| Crystal | Space group | Theory | States at Fermi level with spin-orbit coupling [per eV per atom] |
|---|---|---|---|
| La2Ir4AuAs3 | P-4m2 | r2SCAN | 0.34 |